Formula	Space group	System	Functional	Full width at half maximum of the emission band at room temperature for hole capture at charge +1 [eV]
MgZn3Se4	P-43m, no. 215	Zn_Se	HSE06 hybrid DFT	0.44